Calculated properties

Crystal; Symmetry; Case; Theory; Remark; Solution energy referenced to the solute's elemental chemical potential [eV]
W2N; P63/mmc; dilute Sc solute on W's site; r2SCAN; with a chemical potential of 0.0 eV for the replaced atom; -0.94
niobium selenide (Nb5Se4); No. 87; dilute-limit Al incorporation; r2SCAN; "it replaces Se; with a chemical potential of -1.76 eV for the replaced atom"; -0.03
barium arsenide (BaAs3); No. 12; dilute-limit Cr incorporation; r2SCAN+rVV10; "it replaces As; with a chemical potential of -0.2 eV for the replaced atom"; 1.05
zirconium ruthenium oxide (Zr3RuO); No. 63; dilute-limit Au incorporation; r2SCAN; "it replaces Ru; with a chemical potential of -1.31 eV for the replaced atom"; -1.23